{"compound": "Cu7NaO4", "space_group": "C2/m", "method": "AM05", "m_e* [m0]": 1.56}
{"compound": "MnPt7Si2", "space_group": "I4/mmm", "method": "r²SCAN", "volume dependence of the magnetic moment, ∂ln m/∂ln V": 0.26, "bulk modulus under hydrostatic loading [GPa]": 223}
{"compound": "trigonal ZrS2(0001) on an orthorhombic GeSe(100) substrate", "method": "r2SCAN+rVV10", "work of separation (WoS) [J m-2]": 0.331, "shortest film–substrate distance [Å]": 3.23, "interfacial dipole shift [eV]": 0.726}
{"compound": "Pt3IrGe4", "space_group": "C2/m", "method": "AM05", "DOS near E_F (about ±0.2 eV) [states/eV per atom]": 0.333}